crystal	space group	functional	remark	result
ordered Hg₀.₅Cd₀.₅S	P3m1, no. 156	r2SCAN+rVV10	-	average volume of mercury atoms by Bader partitioning 25.0 Å^3; average volume of cadmium atoms by Bader partitioning 20.6 Å^3; average volume of sulfur atoms by Bader partitioning 27.9 Å^3
amorphous As44Ge20Se36	-	r2SCAN+rVV10	a learned potential made the glass	c_v (harmonic, 100 K) 0.219 kJ/(kg K); c_v (harmonic, 150 K) 0.267 kJ/(kg K); c_v (harmonic, 200 K) 0.291 kJ/(kg K); c_v (harmonic, 250 K) 0.303 kJ/(kg K); c_v (harmonic, 300 K) 0.310 kJ/(kg K); c_v (harmonic, 400 K) 0.318 kJ/(kg K)
Sr₄AsI₅	P2/m, no. 10	vdW-DF-cx	-	mass per unit volume 4.33 g/cm³; formation energy ΔE_cp relative to the most competing phases 47 meV per atom
AlTiN₂	P4/mmm, no. 123	r2SCAN meta-GGA	-	dip position in the reflection spectrum 520 nm; reflectivity at the bottom of the spectral dip 5 %
MgHg₂Zn₃S₆	Cm, no. 8	r2SCAN meta-GGA	-	harmonic mean of the directional hole effective masses 0.456 m₀
Sn₄P₃	R-3m, no. 166	r2SCAN meta-GGA	-	mean onsite force constant of the tin atoms 75 N/m; mean onsite force constant of the phosphorus atoms 87 N/m
KMgP	P4/nmm	r2SCAN meta-GGA	-	Fröhlich polaron constant α of conduction electrons 0.889; stabilisation energy of the electron polaron 30 meV; electron polaron mass 0.28 m₀; mean energy of the longitudinal polar phonons 34 meV
NbAu₄	R-3m, no. 166	r2SCAN meta-GGA	-	average volume per atom 17.6 A^3/atom